Task: estimate the r²SCAN result for the calcium yttrium sulfide CaY2S4 in No. 63.
Answer: bulk modulus B_0 69 GPa

Q: What does r²SCAN give for the potassium plutonium titanium sulfide K3Pu2TiS6 in No. 12?
A: The electron density-of-states effective mass is 1.3 mₑ, the N_c at room temperature is 3.7e+19 cm⁻³, the energy separation to the next conduction band of the same spin is 0.14 eV, the energy distance to the bottom of the conduction band of opposite spin is 0.57 eV, the effective mass of holes is 7.5 mₑ and the m_dh* is 7.1 mₑ.

Q: What does r²SCAN give for MgAg4Zn3 in P4/mmm?
A: The bare Drude plasma energy is 8.89 eV, the lowest of the three principal unscreened plasma energies is 8.69 eV, the position of the lowest plasmon resonance is 7.52 eV, the plasmonic quality factor −ε_1/ε_2 at 633 nm is 2.4, the percentage of solar radiation absorbed by an opaque slab is 18 % and the daylight transmission at 10 nm thickness is 41 %.

Task: estimate the r²SCAN result for the Y-Ag-Zn compound YAg4Zn in No. 12.
Answer: calculated band gap E_g 0.00 eV

Q: What does r²SCAN give for the La-Ag-In compound LaAgIn in No. 44?
A: The L* (CIELAB colour) is 80, the CIELAB red-green coordinate a* is -4, the CIELAB b* (+ yellow, − blue) is 10 and the C* (CIELAB color) is 10.

Task: estimate the r²SCAN result for TlBiSTe in R3m.
Answer: calculated lowest direct bandgap 0.788 eV

Q: What does r2SCAN with HSE06 band edges give for the Mg vacancy in MgGe2O5 in No. 2 (Δμ at the growth limit of lowest defect ΔH_f)?
A: The energy of defect formation with the Fermi level at the gap centre is 2.73 eV.

Task: estimate the r2SCAN and r2SCAN+rVV10 result for CaHAsO4·2H2O in Cc.
Answer: largest electro-optic tensor element r_ij 1.53 pm/V, maximum n³r 6.34 pm/V and highest n³r normalized by the relative permittivity in the field direction 1.03 pm/V

Task: estimate the r2SCAN with spin–orbit coupling result for the silver zinc gallium selenide AgZn2GaSe4 in No. 6 (remark: The undoped crystal's own electrons and holes change the coefficient by 10 μV/K or more up to 10¹⁹ per cm³ at 300 K, up to 10²⁰ at 600 K and up to 10²⁰ at 900 K, and the second set's often at heavier doping and lower temperature too. Those values, of which some even have their sign reversed, hang on the gap, and on giving electrons and holes the same relaxation time. r2SCAN usually makes a gap too narrow. HSE06 gives these bands a gap of 0.53 eV).
Answer: relaxation-time-normalized conductivity at room temperature (undoped, third-highest principal value) 0.28 ×10¹⁸ per Ω m s, relaxation-time-normalized conductivity at 600 K (undoped, third-highest principal value) 1.0 ×10¹⁸ per Ω m s and relaxation-time-normalized conductivity at 900 K (undoped, third-highest principal value) 2.0 ×10¹⁸ per Ω m s

Task: estimate the GGA-PBEsol result for the calcium ruthenium zinc oxide Ca2RuZnO6 in No. 87.
Answer: calculated band gap E_g 0.00 eV

Task: estimate the r²SCAN result for the lithium magnesium palladium oxide Li2MgPd3O8 in No. 166.
Answer: mean Bader atomic volume of lithium 3.3 Å3, mean Bader atomic volume of magnesium 4.5 Å3, mean Bader atomic volume of palladium 11.0 Å3 and mean Bader atomic volume of oxygen 13.5 Å3

Q: What does r2SCAN+U give for FeW3P6O24 in No. 1?
A: The occupation n_2p per O atom is 5.0 and the occupied O 2p band center relative to the valence band maximum is -4.77 eV.

Q: What does r²SCAN give for the Ti-Ir-Pt compound Ti6IrPt5 in No. 12?
A: The unsigned on-site spin magnetic moment (Ti, w/ SOC) is 0.55 μ_B.

Q: What does r2SCAN with spin–orbit coupling give for electrons as charge carriers in Bi2Mg6AsN in No. 225 (remark: The undoped crystal's own electrons and holes change the coefficient by 10 μV/K or more up to 10¹⁸ per cm³ at 900 K, and the second set's often at heavier doping and lower temperature too. Those values hang on the gap, and on giving electrons and holes the same relaxation time. r2SCAN usually makes a gap too narrow. HSE06 gives these bands a gap of 0.39 eV)?
A: The thermoelectric power at 600 K and a carrier density of 1e+18 cm⁻³ is -221 μV/K, the thermoelectric power at 600 K and a carrier density of 1e+19 cm⁻³ is -147 μV/K and the thermoelectric power at 600 K and a carrier density of 1e+20 cm⁻³ is -144 μV/K.

Q: What does r2SCAN with spin–orbit coupling give for ordered CuIn0.5Al0.5Se2 in No. 121 (remark: The undoped crystal's own electrons and holes change the coefficient by 10 μV/K or more up to 10¹⁹ per cm³ at 600 K and up to 10¹⁹ at 900 K, and the second set's often at heavier doping and lower temperature too. Those values, of which some even have their sign reversed, hang on the gap, and on giving electrons and holes the same relaxation time. r2SCAN usually makes a gap too narrow. HSE06 gives these bands a gap of 1.14 eV)?
A: The undoped electrical conductivity over relaxation time at room temperature is 0.00055 ×10¹⁸ per Ω m s, the undoped electrical conductivity over relaxation time at 600 K is 0.086 ×10¹⁸ per Ω m s and the undoped electrical conductivity over relaxation time at 900 K is 0.58 ×10¹⁸ per Ω m s.

Task: estimate the r²SCAN result for the Ta-Ru-Ir-Ga compound TaRuIrGa in No. 119.
Answer: calculated band gap E_g 0.00 eV